Calculated properties

Mo₆GaAl intermetallic (Pm-3) was studied in r2SCAN, where its partial DOS of Mo 4d states at E_F per eV and Mo atom equals 0.52, its partial DOS of Ga 4s states at E_F per eV and Ga atom equals 0.014, its partial DOS of Ga 4p states at E_F per eV and Ga atom equals 0.16 and its partial DOS of Al 3p states at E_F per eV and Al atom equals 0.17.

Within evGW0@PBEsol, NaYF₄ (sodium yttrium fluoride) (P4/mmm) is found to have a computed minimum direct band gap of 11.23 eV.

ZnSe (100) on a SrBi₂Ta₂O₉ (100) substrate was studied in r2SCAN+rVV10 with HSE06 band edges, where its valence band offset ΔE_v (positive if lower in the substrate) equals 2.35 eV and its conduction band offset ΔE_c (positive if lower in the substrate) equals 0.95 eV.

K₄WO₅ (potassium tungsten oxide) (I4) was studied in SevenNet-l3i5 (machine-learned potential), where its second-order elastic constant C11 equals 29.47 GPa, its second-order elastic constant C12 equals 27.44 GPa, its second-order elastic constant C13 equals 21.92 GPa, its second-order elastic constant C33 equals 37.11 GPa and its second-order elastic constant C44 equals 19.48 GPa.

MgFe2O4 (Fd-3m) was studied in HSE06, where its computed minimum vertical gap between the valence and conduction bands equals 2.93 eV.

Within r2SCAN, HfMoSb (hafnium molybdenum antimonide) (I4/mmm) is found to have a rigidity modulus of 48.1 GPa and a Young modulus of 126 GPa.

Within r2SCAN+D3(BJ), VMoSe₃Te (P3m1) is found to have a wavenumber of the lowest-lying optical phonon at the Brillouin zone centre (negative if imaginary) of 25.76 cm⁻¹.

Within r2SCAN, Rb₂UO₂Cl₄·2H₂O (P-1) is found to have an rms vibrational amplitude of rubidium along a single axis at T = 0 K of 0.059 Å, an rms vibrational amplitude of uranium along a single axis at T = 0 K of 0.039 Å, an rms vibrational amplitude of oxygen along a single axis at T = 0 K of 0.083 Å, an rms vibrational amplitude of hydrogen along a single axis at T = 0 K of 0.177 Å and an rms vibrational amplitude of chlorine along a single axis at T = 0 K of 0.072 Å.

RbGeON (Pca2₁) was studied in r2SCAN, where its electron effective mass along the c axis equals 0.27 m_0, its electron effective mass along the a axis equals 0.32 m_0 and its electron effective mass m_e* along the b direction equals 0.52 m_0.

Ba₆RhPt₂ intermetallic (Pnnm) was studied in r2SCAN, where its partial DOS of Ba 5d states at E_F per eV and Ba atom equals 0.58, its partial DOS of Rh 4d states at E_F per eV and Rh atom equals 0.098 and its partial DOS of Pt 5d states at E_F per eV and Pt atom equals 0.039.

Within r2SCAN, Pb₂Zn₃(PO₄)₂(TeO₃)₂ (P2₁/c) is found to have a zz component of the Pb electric-field-gradient tensor in its principal axis system of 7.92 ×10²¹ V/m², a η_Q(Pb) of 0.83, a zz component of the P electric-field-gradient tensor in its principal axis system of 1.36 ×10²¹ V/m², a η_Q(P) of 0.67, a zz component of the Te electric-field-gradient tensor in its principal axis system of -48.2 ×10²¹ V/m² and a η_Q(Te) of 0.15.

Within r2SCAN+U, Rb2CaFeF6 (I4/mmm) is found to have a net spin moment of 0.40 Bohr magnetons per atom.